{"formula": "Ba24Sr11MgO36", "sg": "Pm", "case": "(021) surface", "xc": "r2SCAN", "surface energy [J/m²]": 0.60}
{"formula": "211 MAX phase AlTa2C", "case": "(10-11) facet, outermost layer half a layer of C, subsurface Al", "xc": "r2SCAN", "surface energy [J/m²]": 2.51}
{"formula": "Ni2PdTi2", "sg": "P4/mbm, no. 127", "case": "(100) facet, slab thickness = 10.1 Å", "xc": "AM05", "remark": "doubtful: it includes the strain energy of another functional's geometry", "surface energy [J/m²]": 2.61}
{"formula": "manganese disilicide", "sg": "I4/mmm, no. 139", "case": "(001) facet, slab thickness = 7.3 Å", "xc": "SevenNet-0 (machine-learned potential)", "surface energy [J/m²]": 1.39}